tetragonal Ga₂Rh₄MnV in P4/mmm
functional: DFT (r2SCAN)
net moment: 0.8 μB/atom

orthorhombic V₂NaO₄ in Pmmn
functional: hybrid DFT (HSE06)
remark: the magnetic order is undecided
net moment: 0.4 μB/atom

tetragonal FeCaO₄ in I4̄, at the lattice parameters of CaRuO₄
functional: r2SCANh
net moment: 0.0 μB/atom

monoclinic Sn₃VSSe₇ in Pm
functional: HSE06+D3(BJ)
net moment: 0.1 μB/atom

tetragonal GaInZnCu₄Mn in P4/mmm
functional: PBEsol+SOC
net moment: 0.4 μB/atom

orthorhombic Zn₃AgCo₂ in Cmmm
functional: DFT (r2SCAN)
net moment: 0.5 μB/atom

cubic NiCoHf₂ in Fm3̄m
functional: DFT (r2SCAN)
net moment: 0.1 μB/atom

CdCl2-type MnCl₂
functional: r2SCAN+rVV10
remark: in its own antiferromagnetic order
net moment: 0.0 μB/atom

trigonal Ga₂Mn₃VC₂ in P3m1
functional: DFT (r2SCAN)
net moment: 0.0 μB/atom

orthorhombic Ni₃PdFe₃Mn in Imm2
functional: optPBE-vdW
net moment: 1.6 μB/atom

InTi₂N MAX phase
functional: r2SCAN+rVV10
net moment: 0.0 μB/atom

tetragonal Ru₄CuNiCoPt in I4mm
functional: DFT (r2SCAN)
net moment: 0.5 μB/atom